DFT results

## cubic VN(100)/cubic Mg$_2$Ge(110) interface
r2SCAN+rVV10 results
remark: this method failed a lab check: work of separation
ideal work of separation (W$_{sep}$): 1.08 J m⁻²

## C$_{16}$H$_{15}$FN$_2$O$_4$ [#2]
r2SCAN+rVV10 results
m$_h$* along [101]: 15 m_e